{"formula": "Y-Zn-Al compound Y2Zn16Al", "sg": "R3m, rhombohedral", "xc": "DFT-r2SCAN", "resistivity–mean free path product along the worst axis [×10⁻¹⁶ Ω m²]": 23.8}